- TiTaSb (I4/mmm): PBEsol+DMFT Sommerfeld coefficient 5.007 mJ/(mol K²)
- ScMg2Rh4In (P4/mmm): r²SCAN formation energy relative to the convex hull 0.0 meV per atom, cohesive energy E_c 4.68 eV/atom, DOS at the Fermi level 0.36 per eV per atom, bare linear specific-heat coefficient γ_b 6.80 mJ/(mol K²), theoretical density 8.27 g/cm^3
- Ba2F6OTi (Cc, monoclinic): a learned potential, harmonic, at constant volume, without any electrons' part, on a structure that the potential relaxed and DFT didn't harmonic heat capacity at 298 K by a learned potential 213 J/(mol K)
- AlTiZr (Cmcm, orthorhombic): r²SCAN formation energy relative to the convex hull 43 meV per atom, cohesive energy E_c 5.01 eV/atom, DOS at the Fermi level 0.61 per eV per atom, bare linear specific-heat coefficient γ_b 4.29 mJ/(mol K²), theoretical density 4.93 g/cm^3
- Bi2Ti8V (C2/m, monoclinic): r²SCAN formation energy relative to the convex hull 78 meV per atom, cohesive energy E_c 4.31 eV/atom, DOS at the Fermi level 0.62 per eV per atom, bare linear specific-heat coefficient γ_b 16.1 mJ/(mol K²), theoretical density 7.00 g/cm^3, formation energy with SOC -0.038 eV/atom
- K6O5Pb2 (P-1, triclinic): r²SCAN S_vib(50 K) 61 J/(mol K), S_vib(100 K) 162 J/(mol K), S_vib(200 K) 324 J/(mol K), S_vib(298 K) 437 J/(mol K), S_vib(600 K) 653 J/(mol K), S_vib(1000 K) 815 J/(mol K)
- Ge2PtRh (Pmc2_1, orthorhombic): r²SCAN formation energy relative to the convex hull 0.0 meV per atom, cohesive energy E_c 5.28 eV/atom, DOS at the Fermi level 0.16 per eV per atom, bare linear specific-heat coefficient γ_b 1.52 mJ/(mol K²), theoretical density 11.7 g/cm^3, formation energy with SOC -0.548 eV/atom
- Na2SnF6 (sodium hexafluorostannate) (P4_2/mnm, tetragonal): r²SCAN S_vib(50 K) 23.4 J/(mol K), S_vib(100 K) 72.9 J/(mol K), S_vib(200 K) 165.6 J/(mol K), S_vib(298 K) 236.7 J/(mol K), S_vib(600 K) 380.7 J/(mol K), S_vib(1000 K) 491.4 J/(mol K)
- FeN6Ti5 (C2/m, monoclinic): r²SCAN formation energy relative to the convex hull 34 meV per atom, cohesive energy E_c 6.37 eV/atom, DOS at the Fermi level 0.39 per eV per atom, bare linear specific-heat coefficient γ_b 10.9 mJ/(mol K²), theoretical density 5.54 g/cm^3
- TaMoN (P4/nmm): r2SCAN, quasi-harmonic to first order, at constant pressure, with the electrons' part, if any constant-pressure heat capacity C_p at 300 K computed with the r2SCAN functional 62.4 J/(mol K)
- GePtU (Pnma, orthorhombic): r²SCAN formation energy relative to the convex hull 0.0 meV per atom, cohesive energy E_c 5.87 eV/atom, DOS at the Fermi level 0.56 per eV per atom, bare linear specific-heat coefficient γ_b 3.99 mJ/(mol K²), theoretical density 13.94 g/cm^3, formation energy with SOC -0.859 eV/atom
- CuPd3Si2Sr2 (P3m1, trigonal): r²SCAN formation energy relative to the convex hull 61 meV per atom, cohesive energy E_c 4.28 eV/atom, DOS at the Fermi level 0.46 per eV per atom, bare linear specific-heat coefficient γ_b 8.56 mJ/(mol K²), theoretical density 6.12 g/cm^3
- Ni2Ti3Zn (P4/mmm, tetragonal): r²SCAN formation energy relative to the convex hull 53 meV per atom, cohesive energy E_c 4.44 eV/atom, DOS at the Fermi level 0.61 per eV per atom, bare linear specific-heat coefficient γ_b 8.64 mJ/(mol K²), theoretical density 6.39 g/cm^3
- LaGdPd2P2O2 (P4mm): r²SCAN formation energy relative to the convex hull 55 meV per atom, cohesive energy E_c 5.63 eV/atom, DOS at the Fermi level 0.33 per eV per atom, bare linear specific-heat coefficient γ_b 6.24 mJ/(mol K²), theoretical density 7.30 g/cm^3
- MgSr2Zn5 (Cmcm, orthorhombic): r²SCAN formation energy relative to the convex hull 73 meV per atom, cohesive energy E_c 1.74 eV/atom, DOS at the Fermi level 0.58 per eV per atom, bare linear specific-heat coefficient γ_b 11.04 mJ/(mol K²), theoretical density 4.75 g/cm^3
- a-ZrO2-WO3 (40 mol% WO3, balance ZrO2): r2SCAN+rVV10 (remark: a learned potential made the glass) vibrational contribution to the entropy at 300 K 2.42 k_B per atom, phonon zero-point energy 71.7 meV per atom
- BaCeCuS4 (P2_1/m, monoclinic): r²SCAN formation energy relative to the convex hull 30 meV per atom, cohesive energy E_c 4.79 eV/atom, DOS at the Fermi level 0.19 per eV per atom, bare linear specific-heat coefficient γ_b 3.15 mJ/(mol K²), theoretical density 4.85 g/cm^3
- CePd2Sb2Sr (P-3m1, trigonal): r2SCAN+rVV10 formation energy relative to the convex hull 0.0 meV per atom, cohesive energy E_c 4.56 eV/atom, DOS at the Fermi level 0.60 per eV per atom, bare linear specific-heat coefficient γ_b 8.46 mJ/(mol K²), theoretical density 7.42 g/cm^3, formation energy with SOC -1.091 eV/atom
- amorphous C52Si25H23 at 2.574 g/cm³: r2SCAN+rVV10 (remark: a learned potential made the glass) vibrational contribution to the entropy at 300 K 0.904 k_B per atom, phonon zero-point energy 165 meV per atom
- SrLaMn2O6 (half-doped LSMO) (I-42m, tetragonal): r2SCAN+U formation energy relative to the convex hull 0.0 meV per atom, DOS at the Fermi level 0.11 per eV per atom, bare linear specific-heat coefficient γ_b 2.7 mJ/(mol K²), theoretical density 6.24 g/cm^3; vs experiment: La0.5Sr0.5MnO3 (alloy, rhombohedral perovskite, R-3c): density = 6.24 g/cm³ (powder XRD Rietveld)
- Cu2MgSiTe3S (Cm): r2SCAN+rVV10 isochoric heat capacity C_V at T = 50 K 68.8 J/(mol K), isochoric heat capacity C_V at T = 100 K 124.8 J/(mol K), isochoric heat capacity C_V at T = 200 K 170.4 J/(mol K), isochoric heat capacity C_V at T = 298 K 184.8 J/(mol K), isochoric heat capacity C_V at T = 600 K 195.2 J/(mol K), isochoric heat capacity C_V at T = 1000 K 198.4 J/(mol K)
- Nb6PtTa (Pm-3, cubic): r²SCAN formation energy relative to the convex hull 19 meV per atom, cohesive energy E_c 6.76 eV/atom, DOS at the Fermi level 1.23 per eV per atom, bare linear specific-heat coefficient γ_b 23.20 mJ/(mol K²), theoretical density 10.86 g/cm^3, formation energy with SOC -0.242 eV/atom
- ScPd2Sn2 (Pmmn): r²SCAN formation energy relative to the convex hull 12 meV per atom, cohesive energy E_c 4.47 eV/atom, DOS at the Fermi level 0.33 per eV per atom, bare linear specific-heat coefficient γ_b 3.85 mJ/(mol K²), theoretical density 8.11 g/cm^3, formation energy with SOC -0.712 eV/atom
- YCrIn5 (P4/mmm): r²SCAN cohesive energy E_c 3.09 eV/atom, DOS at the Fermi level 0.37 per eV per atom, bare linear specific-heat coefficient γ_b 6.09 mJ/(mol K²), theoretical density 7.10 g/cm^3